{"compound": "CaSi2O5", "space_group": "P-1", "method": "r²SCAN", "density ρ [g/cm^3]": 3.55, "energy above the convex hull of competing phases [meV/atom]": 62, "cohesive energy (E_coh) [eV/atom]": 6.32}